{"formula": "orthorhombic Ta₂WVS₈", "sg": "Imm2", "case": "external pressure of 1 GPa", "xc": "TM", "near-Fermi-level density of states (DOS, window half-width ≈ 0.4 eV) [states/eV per atom]": 0.539}
{"formula": "orthorhombic RbPtPaS₃", "sg": "Cmcm", "xc": "r²SCAN+rVV10 shifted to the HSE06 gap", "long-wavelength limit of the optical refractive index n∞": 2.84, "high-frequency dielectric constant ε∞": 8.05, "n(589 nm)": 3.63, "optical anisotropy Δn in the long-wavelength limit": 0.708, "birefringence Δn at 589 nm": 2.058, "energy at which direct absorption first reaches 1 per micrometre [eV]": 1.63}
{"formula": "Ti3Ni4Zn2", "sg": "P-3m1", "xc": "DFT-r2SCAN", "mean Bader atomic volume of titanium [Å³]": 10.1, "mean Bader atomic volume of nickel [Å³]": 14.4, "mean Bader atomic volume of zinc [Å³]": 13.2}
{"formula": "monoclinic Na₃Cd₂AsO₆", "sg": "C2/m", "xc": "DFT-r2SCAN", "energy above the convex hull [meV/atom]": 96, "E_coh per atom [eV/atom]": 3.67, "theoretical density [g/cm^3]": 5.39}
{"formula": "breathing pyrochlore CuInCr₄S₈", "case": "In 3d5/2 core-level photoemission", "xc": "DFT-HSE06", "core-electron binding energy (CEBE) measured from the VB top [eV]": 441.64}
{"formula": "Ti3TaFe", "sg": "C2/m", "xc": "DFT-r2SCAN", "remark": "metallic, and in good metals electrons carry most of the heat", "B/G": 2.52, "longitudinal sound velocity [km s⁻¹]": 5.06, "transverse speed of sound [km s⁻¹]": 2.58, "mean sound velocity vm [km s⁻¹]": 2.89, "TD [K]": 343, "glass limit of κ_lat [W/(m K)]": 0.91}
{"formula": "ZrMn2Zn3", "sg": "P4/mmm", "case": "-3% biaxial strain in the (001) plane, other dimensions held", "xc": "N12", "near-Fermi-level density of states (DOS, window half-width ≈ 0.4 eV) [states/eV per atom]": 0.788, "maximum local spin moment [μB]": 2.844}
{"formula": "monoclinic MnRhTiS₄", "sg": "Cm", "xc": "DFT-r2SCAN", "elastic constant C11 [GPa]": 119, "elastic constant C12 [GPa]": 45.4, "elastic constant C13 [GPa]": 48.6, "elastic constant C22 [GPa]": 157, "elastic constant C23 [GPa]": 53.3, "elastic constant C33 [GPa]": 145}
{"formula": "orthorhombic Ti₅Co", "sg": "Cmcm", "xc": "DFT-r2SCAN", "density of states at the Fermi energy [per eV per atom]": 1.09}
{"formula": "cubic Si₇C", "sg": "P4̄3m", "xc": "DFT-HSE06", "average volume per atom [Å³ per atom]": 17.2}
{"formula": "Al(110) [Fm3̄m]/SrHfO₃(001) [Pnma] interface, fit 3", "xc": "r²SCAN+rVV10 with HSE06 band edges", "remark": "this method failed a lab check: a barrier's change between two metals on one substrate", "ΦBn [eV]": 1.68, "ΦBp [eV]": 4.06}
{"formula": "orthorhombic Ge₂ON₂", "sg": "Cmc2₁", "xc": "DFT-r2SCAN", "ferroelectric switching barrier (upper bound) [meV/atom]": 618, "upper limit on the intrinsic ferroelectric switching field Esw [MV/cm]": 579, "energy of the nonpolar reference structure relative to the polar phase [meV/atom]": 618}
{"formula": "tetragonal LaAu₅Ga₂Sn", "sg": "P4/mmm", "xc": "DFT-r2SCAN", "imaginary part of the dielectric constant due to interband transitions at 3 eV": 15, "imaginary part of the dielectric constant due to interband transitions at 5 eV": 5.6}
{"formula": "corundum-type In2O3", "sg": "R-3c", "xc": "DFT-r2SCAN", "mean linear expansion coefficient α at 1000 K [10⁻⁶/K]": 8.0, "mean linear expansion coefficient α at 1300 K [10⁻⁶/K]": 8.1}
{"formula": "hexagonal zinc telluride (ZnTe)", "sg": "P6₃mc", "case": "Zn_Te defect, 2b position, fractional coordinates 1/3, 2/3, 0.22", "xc": "r²SCAN+rVV10 with HSE06 band edges", "number of unpaired electrons in the +2 charge state": 0.00, "number of unpaired electrons in the +1 charge state": 1, "number of unpaired electrons in the 0 charge state": 0.00, "number of unpaired electrons in the -1 charge state": 1, "number of unpaired electrons in the -2 charge state": 0.00}
{"formula": "monoclinic Na₄La₂TcReN₈", "sg": "C2", "xc": "DFT-PBEsol", "calculated band gap [eV]": 1.55}